Simulation summary

formula  symmetry  theory  result
AlSnSe2  I4/mcm, #140  HSE06  computed band-gap energy (incl. SOC) 0.00 eV
Sr2CuF6  Cmce, #64  r²SCAN shifted to the HSE06 gap  refractive index n (λ → ∞) 1.45; high-frequency dielectric constant ε∞ 2.10; n at 589 nm 1.45; long-wavelength birefringence 0.013; refractive-index anisotropy at 589 nm 0.014; νd 100
Zr3RuRh2  P4/mmm, #123  r2SCAN  B0 181 GPa
RbNpBr6  C2/m, #12  r²SCAN+rVV10  effective hole mass parallel to b 2.8 mₑ; hole effective mass at 14° from the c axis 4.1 mₑ; hole effective mass at 14° from the normal to the bc plane 15 mₑ